We ran r2SCAN, with the LDA for the positron on monoclinic Na2Pd3Pt3GeSi3 (Cm, no. 8) and found that its positron lifetime in the perfect crystal is 183 ps.